| Compound | Symmetry | Method | Remark | Result |
|---|---|---|---|---|
| CuAu-ordered GaAlAs2 | - | PBEsol | - | unit-cell volume 91.33 Å³; number of atoms in the cell 4; volume per atom 22.83 Å³ |
| Al1 Ga4 In1 N6 | Cmmm | r²SCAN | - | unit-cell volume 235.8 Å³; number of atoms in the cell 24 |
| Fe4Pt3Mn | C2/m | PBEsol | - | unit-cell volume (Z = 2) 209.6 Å³; volume per atom 13.10 Å³ |
| Cu1 Ge1 S4 Sc1 | I-4 | PET-OMat-S (machine-learned potential) | - | unit-cell volume (14 atoms) 324.3 Å³ |
| AuIn | Fm-3m | r²SCAN | - | unit-cell volume 183.9 Å³; number of formula units Z 4; volume per atom 22.99 Å³ |
| YbPdAu4 | F-43m | r²SCAN+SOC | - | unit-cell volume 454.9 Å³; number of formula units Z 4; volume per atom 18.95 Å³ |
| Al3 Mo4 | P6/mmm | HSEsol | - | unit-cell volume (Z = 1) 101.0 Å³ |
| Al2 Ga6 Y1 | P6/mmm | PBEsol | - | unit-cell volume 162.1 Å³; number of atoms in the cell 9; volume per atom 18.02 Å³ |
| Ba1 Nb2 O6 Sr1 | P4/mmm | r²SCAN | - | unit-cell volume 134.6 Å³; number of formula units Z 1 |
| O6 Pb1 S1 Sr2 | Cmc21 | r²SCAN | - | unit-cell volume (40 atoms) 678.0 Å³; volume per atom 16.95 Å³ |
| Ca1 La2 Sn1 | P4/mmm | r²SCAN | - | unit-cell volume (Z = 1) 128.5 Å³ |
| ZrMo2 Laves phase | - | r²SCAN | - | unit-cell volume 437.5 Å³; number of formula units Z 8 |
| Co7 Mo6 | R-3m | PBEsol | - | unit-cell volume (hexagonal axes) 478.9 Å³; number of formula units Z 3; volume per atom 12.28 Å³ |
| Al2 As3 In1 | Cmc21 | PBEsol | - | unit-cell volume (24 atoms) 585.6 Å³ |
| Li7 Pb2 | P-3m1 | r²SCAN | - | unit-cell volume 166.1 Å³; number of formula units Z 1; volume per atom 18.46 Å³ |
| Hf1 O6 Sn1 Zn2 | R3 | PBE | - | unit-cell volume (hexagonal axes) 354.1 Å³; number of atoms in the cell 30; volume per atom 11.80 Å³ |
| Pb2 S1 Te2 Zn1 | P-3m1 | PBEsol | - | unit-cell volume 162.0 Å³; number of atoms in the cell 6 |
| TiVO4 | Pc | r²SCAN+U+rVV10 | - | unit-cell volume (Z = 2) 120.0 Å³ |
| Ga1 In1 Nb2 O8 | P2 | SevenNet-0 (machine-learned potential) | - | unit-cell volume 142.3 Å³; number of atoms in the cell 12 |
| Ba2 H3 In3 Sn3 Sr1 | R3 | PBEsol | - | unit-cell volume (hexagonal axes) 895.9 Å³; number of formula units Z 3 |
| Cd2 Cl12 Zn5 | Cm | r²SCAN+rVV10 | - | unit-cell volume (Z = 2) 938.2 Å³; volume per atom 24.69 Å³ |
| cubic PbVO3 | Pm-3m | PET-OMat-S (machine-learned potential) | - | unit-cell volume (5 atoms) 61.22 Å³ |
| N2 Sn2 Th3 | C2/m | r²SCAN+rVV10 | - | unit-cell volume (14 atoms) 345.2 Å³ |
| Ge2 La1 Ru2 | I4/mmm | r²SCAN | - | unit-cell volume (10 atoms) 188.2 Å³ |
| WMoSSe3 | P3m1 | GFN1-xTB (tight binding) | doubtful: it relaxed to a cell whose proportions differ from the given one's by over 8% | unit-cell volume 112.3 Å³; number of formula units Z 1 |
| Fe2Pd3Pt3 | Fmm2 | SevenNet-l3i5 (machine-learned potential) | - | unit-cell volume (Z = 4) 469.7 Å³ |
| Hf5 N3 Si1 | P63mc | r²SCAN | - | unit-cell volume 256.5 Å³; number of formula units Z 2 |
| B4 Cr1 Sc1 | P6/mmm | r²SCAN | - | unit-cell volume 52.74 Å³; number of atoms in the cell 6; volume per atom 8.790 Å³ |
| C2 Lu1 Ta1 | R-3m | r²SCAN | - | unit-cell volume (hexagonal axes, 12 atoms) 149.3 Å³ |
| Fe1 Mo3 | Fm-3m | PBEsol | - | unit-cell volume 228.1 Å³; number of atoms in the cell 16; volume per atom 14.26 Å³ |
| Ag1 Al1 Cu2 | P4mm | SevenNet-0 (machine-learned potential) | doubtful: it relaxed to a cell whose proportions differ from the given one's by over 8% | unit-cell volume (4 atoms) 55.97 Å³ |
| Co2 Fe1 | P-3m1 | rVV10 | - | unit-cell volume (3 atoms) 33.99 Å³ |